We ran r2SCAN meta-GGA on BIr5PtScSn (space group Imm2) and found that its density is 16.84 g/cm³, its cohesive energy is 6.58 eV/atom and its states at Fermi level is 0.422 per eV per atom.
We ran r2SCAN meta-GGA on O5PbTi2 (space group Pmmn) and found that its density is 5.78 g/cm³, its energy above competing phases is 39 meV/atom and its cohesive energy is 6.10 eV/atom.